Calculated properties

[vdW-DF-cx] In3Lu [No. 221]: volume of the conventional unit cell = 94.03 Å³, number of atoms in the cell = 4
[r2SCAN meta-GGA] GaLa4Mg3 [No. 166]: volume of the conventional unit cell (hexagonal axes) = 721.6 Å³, number of atoms in the cell = 24
[r2SCAN meta-GGA] BaAlGeH [P3m1]: cell volume = 86.63 Å³, number of formula units Z = 1
[r2SCAN meta-GGA] BaRh3Si2 [Imma]: unit cell volume (24 atoms) = 411.1 Å³
[r2SCAN meta-GGA] Na2TeSOF4 [Cm]: unit cell volume = 303.7 Å³, number of formula units Z = 2
[r2SCAN meta-GGA] Al2HfPd9 [No. 123]: unit cell volume (Z = 1) = 179.4 Å³
[r²SCAN+rVV10] Li4I2BrCl [Pmn21]: unit cell volume (16 atoms) = 429.3 Å³
[PET-OMAD-S (machine-learned potential)] AgHf2 [No. 139]: unit cell volume = 119.7 Å³, number of formula units Z = 2
[r2SCAN meta-GGA] Ni2PtZr [No. 139]: unit cell volume = 112.7 Å³, number of formula units Z = 2
[SevenNet-0 (machine-learned potential)] Co3GeSi3 [No. 8]: cell volume V = 182.6 Å³, number of atoms in the cell = 14
[DFT (PBEsol)] IrV7 [No. 139]: unit-cell volume = 207.0 Å³, number of atoms in the cell = 16, volume per atom = 12.94 Å³
[r2SCAN meta-GGA] OSc3Sn [No. 127]: conventional cell volume = 176.5 Å³, number of atoms in the cell = 10, volume per atom = 17.65 Å³
[SevenNet-0 (machine-learned potential)] Cd2SSe [No. 156]: unit cell volume = 112.3 Å³, number of formula units Z = 1
[DFT (PBEsol)] WSiC2 [P-4m2]: unit-cell volume = 92.64 Å³, number of atoms in the cell = 8, volume per atom = 11.58 Å³
[r²SCAN+rVV10] AgCl3Fe [No. 20]: unit cell volume (20 atoms) = 406.2 Å³, volume per atom = 20.31 Å³
[r²SCAN+rVV10] Ba3TiO5 [I4/mcm]: unit cell volume (Z = 4) = 625.0 Å³
[DFT (PBEsol)] Ag2Ba4Pt [No. 12]: volume of the unit cell (Z = 2) = 523.1 Å³
[r2SCAN meta-GGA] Al3C5Hf3 [No. 194]: volume of the unit cell = 261.1 Å³, number of formula units Z = 2
[r2SCAN meta-GGA] CuMg2O6W [No. 1]: cell volume (Z = 1) = 109.7 Å³, volume per atom = 10.97 Å³
[rMS-RPBEl] Ga3SbTe2 [No. 164]: cell volume V = 147.6 Å³, number of formula units Z = 1
[r²SCAN+U+rVV10] CuO6Se2 [No. 9]: unit cell volume (Z = 4) = 543.2 Å³
[r²SCAN+D3(BJ)] Bi3Ca4F4SbSe8 [No. 107]: unit cell volume (40 atoms) = 929.7 Å³, volume per atom = 23.24 Å³
[DFT-LDA] inverse perovskite InNTi3: unit cell volume = 69.65 Å³, number of atoms in the cell = 5
[PET-MAD-S 1.6 (machine-learned potential)] AsSe3Tl3 [No. 160]: unit-cell volume (hexagonal axes, 21 atoms) = 640.0 Å³, volume per atom = 30.47 Å³